First-principles data

We ran r²SCAN on SrTiIrGa (F-43m, No. 216) and found that its conventional cell volume is 287.9 Å³ and its number of atoms in the cell is 16.